## a-Si23Se77
r²SCAN+rVV10 results
remark: a learned potential made the glass
vibrational entropy at 300 K: 4.56 k_B per atom
zero-point energy: 35.1 meV/atom

## Mo3VSe4Te4 [No. 6], -4.5% [010] uniaxial strain
PBEsol+DMFT results
electronic heat capacity coefficient γ: 14.77 mJ/(mol K²)